- SrIr2GaSn [P4/nmm]: r2SCAN elastic constant C11 174 GPa, elastic constant C12 80.8 GPa, elastic constant C13 101 GPa, elastic constant C33 163 GPa, elastic constant C44 24.9 GPa, elastic constant C66 38.0 GPa
- GaAs3O9 [Cc, No. 9]: r2SCAN elastic constant C44 34.3 GPa, elastic constant C55 39.6 GPa, elastic constant C66 49.6 GPa, elastic constant C15 -14.7 GPa, elastic constant C25 -3.9 GPa, elastic constant C35 -2.9 GPa
- Sc8CAs3Te4 [R-3m, No. 166]: r2SCAN elastic constant C11 158 GPa, elastic constant C12 42.1 GPa, elastic constant C13 51.4 GPa, elastic constant C33 148 GPa, elastic constant C44 59.7 GPa, elastic constant C14 -11.3 GPa
- CsHg2Br5 [P21/m, No. 11]: r²SCAN+rVV10 elastic constant C46 -0.1 GPa
- C6H18O8P2Zn [C2/c, No. 15]: r²SCAN+rVV10 elastic constant C11 16.5 GPa, elastic constant C12 12.1 GPa, elastic constant C13 19.4 GPa, elastic constant C22 18.9 GPa, elastic constant C23 19.7 GPa, elastic constant C33 63.7 GPa
- Sr3Al2Sn2 [Immm, No. 71]: r2SCAN elastic constant C44 21.1 GPa, elastic constant C55 27.8 GPa, elastic constant C66 31.1 GPa
- PdPt6Cu [P4/mmm, No. 123]: r2SCAN elastic constant C11 323 GPa, elastic constant C12 215 GPa, elastic constant C13 210 GPa, elastic constant C33 323 GPa, elastic constant C44 97.2 GPa, elastic constant C66 100 GPa
- ScPSe2S2 [P-1, No. 2]: r²SCAN+rVV10 elastic constant C24 -2.3 GPa, elastic constant C25 0.5 GPa, elastic constant C26 -1.5 GPa, elastic constant C34 3.4 GPa, elastic constant C35 1.7 GPa, elastic constant C36 2.4 GPa